| crystal | case | theory | remark | electron barrier [eV] | hole barrier [eV] |
|---|---|---|---|---|---|
| Pm$\bar{3}$m ErMg(111)/P$\bar{3}$m1 CaMg$_2$N$_2$(0001) | - | r2SCAN+rVV10 with HSE06 band edges | this method failed a lab check: a barrier's change between two metals on one substrate; 4f levels left out | 1.27 | 2.03 |
| P2$_1$/m HfTe$_3$(001)/C2/m Ga$_2$O$_3$(100) | - | r2SCAN+rVV10 with HSE06 band edges | this method failed a lab check: a barrier's change between two metals on one substrate | 1.12 | 3.04 |
| I4/mmm HfH$_2$(112)/Pm$\bar{3}$m RbHgF$_3$(100) | - | r2SCAN+rVV10 with HSE06 band edges | this method failed a lab check: a barrier's change between two metals on one substrate | -0.04 | 2.26 |
| P6$_3$/mmc PtSb(10$\bar{1}$1)/F$\bar{4}$3m BP(100) | - | r2SCAN+rVV10 with HSE06 band edges | this method failed a lab check: a barrier's change between two metals on one substrate | 1.10 | 0.846 |
| Pnma TiSi(001) on P-31m Li2ZrF6(10-11) | - | r2SCAN+rVV10 with HSE06 band edges | this method failed a lab check: a barrier's change between two metals on one substrate | 0.80 | 8.18 |
| Pm$\bar{3}$m YZn(100)/R3m InSe(0001), fit 2 | - | r2SCAN+rVV10 with HSE06 band edges | this method failed a lab check: a barrier's change between two metals on one substrate | 0.534 | 0.590 |
| Pm$\bar{3}$m CuAu$_3$(100)/P6$_3$mc BeO(10$\bar{1}$0) | - | r2SCAN+rVV10 with HSE06 band edges | this method failed a lab check: a barrier's change between two metals on one substrate | 5.52 | 4.07 |
| Te impurity on the N site at the interface between TiN(111) and GaN(10$\bar{1}$0) | 3.03×10¹⁴ per cm² | r2SCAN | a lone dopant may differ; an idealized interface; this method failed its lab check on Si and Ge | 0.26 | 2.09 |